Computed values

[DFT-r2SCAN] Pr2 Pt3 Si5 (space group Ibam, #72): unscreened plasma frequency ω_p from the r²SCAN functional = 3.10 eV, r2SCAN square-wire resistivity ρ (w = 8 nm, T = 300 K) = 52.3 μΩ-cm, Ziman resistivity ρ_e-ph at T = 77 K (r²SCAN) = 5.11 μΩ-cm, electron transport lifetime τ_tr at room temperature (Drude model, r2SCAN) = 14.1 fs, r2SCAN phonon-limited TCR at room temperature = 0.381 % per K, r2SCAN electrical resistivity anisotropy ratio (max/min) = 2.17
[DFT-r2SCAN] Rh4 Si3 Sr1 (space group P4/mmm, #123): unscreened plasma frequency ω_p from the r²SCAN functional = 4.25 eV, r2SCAN square-wire resistivity ρ (w = 8 nm, T = 300 K) = 31.8 μΩ-cm, Ziman resistivity ρ_e-ph at T = 77 K (r²SCAN) = 2.34 μΩ-cm, electron transport lifetime τ_tr at room temperature (Drude model, r2SCAN) = 16.7 fs, r2SCAN phonon-limited TCR at room temperature = 0.377 % per K, r2SCAN electrical resistivity anisotropy ratio (max/min) = 1.04
[the bands' velocities (r2SCAN, with PBEsol's spin-orbit correction)] Ac3Cu2Ge4 (space group C2/m): unscreened plasma frequency ω_p from the r²SCAN functional = 2.62 eV
[DFT-r2SCAN] B6 Co2 Ni1 Y2 (space group Cmmm, #65): unscreened plasma frequency ω_p from the r²SCAN functional = 3.24 eV, r2SCAN square-wire resistivity ρ (w = 8 nm, T = 300 K) = 31.5 μΩ-cm, Ziman resistivity ρ_e-ph at T = 77 K (r²SCAN) = 1.43 μΩ-cm, electron transport lifetime τ_tr at room temperature (Drude model, r2SCAN) = 18.5 fs, r2SCAN phonon-limited TCR at room temperature = 0.489 % per K, r2SCAN electrical resistivity anisotropy ratio (max/min) = 1.77